Calculated properties

## RbScSeS (Pm, monoclinic), SL with (m, n) = (1, 1)
DFT-PBEsol results
mean electron effective mass: 0.69 electron masses

## tantalum(V) oxide (Cm, monoclinic)
DFT-r2SCAN results
remark: signs depend on the cell's orientation
second-harmonic coefficient (d33): 2.73 pm/V
second-harmonic coefficient (d31): 1.21 pm/V
second-harmonic coefficient (d11): 1.18 pm/V
second-harmonic coefficient (d32): 0.76 pm/V
second-harmonic coefficient (d13): -0.08 pm/V
second-harmonic coefficient (d12): 0.01 pm/V

## Ti2SnSSe5 (P3m1, trigonal), at the lattice parameters of Hf2SnSSe5
GW (G₀W₀@HSE06) results
calculated band gap: 1.0 eV

## BaLu2O4 (Cmcm), at 600 K
DFT-r2SCAN results
lattice thermal conductivity: 3.6 W/(m K)
isotopically pure lattice thermal conductivity: 3.6 W/(m K)
lattice thermal conductivity in 100 nm grains: 2.9 W/(m K)
lattice thermal diffusivity: 1.4 mm²/s
isochoric heat capacity: 2.64 MJ/(m³ K)
heat capacity weighted anharmonic linewidth percent of frequency: 5.3

## Zn0.125Cd0.875S0.125Se0.875/CdS0.9375Te0.0625 on InP(001)
HSE06 + SOC results
electron barrier from the first layer into the second: 0.0404 eV
hole barrier from the first layer into the second: 0.278 eV
calculated first layer's gap: 1.47 eV
calculated second layer's gap: 1.79 eV

## Bi2Si2O7 (P21/c), (010) surface
DFT-r2SCAN results
surface energy: 0.6 J/m²

## kesterite Ag2ZnGeS4 (I-4)
DFT-r2SCAN results
bulk modulus: 66 GPa

## ordered Hg0.5Zn0.5S (Pmn2_1, orthorhombic)
DFT-r2SCAN results
field gradient Vzz (Zn): -0.99 ×10²¹ V/m²
field gradient's asymmetry (Zn): 0.59
quadrupole coupling size (Zn): 2.91 MHz
highest NQR line (Zn): 0.822 MHz

## Ca3Ge2P4 (P2_1/c, monoclinic), nitrogen on the phosphorus site, 4e site, x = 0.04, y = 0.69, z = 0.22, in the growth limit that most favours the defect
r2SCAN with HSE06 band edges results
formation energy with Fermi level in mid gap: 1.45 eV

## Ti3TeO8 (P1)
DFT-r2SCAN results
remark: without LO-TO splitting
highest zone-center phonon frequency: 935 cm⁻¹

## TiNbMoAl (P4mm, tetragonal)
DFT-r2SCAN results
absorption of a small sphere in water (400 to 700 nm): 9.7 μm²/μm³
absorption of a small sphere in water (700 to 1350 nm): 3.1 μm²/μm³

## TiSiC2 (P6_3mc, hexagonal)
TASK results
mean electron effective mass: 0.41 electron masses